{"compound": "orthorhombic Li2OHI", "space_group": "Pnma, orthorhombic", "method": "the Bethe-Salpeter equation (on r2SCAN's bands, from G0W0's gap)", "theoretical energy of the lowest optically active exciton (with E_g from G0W0) [eV]": 6.24}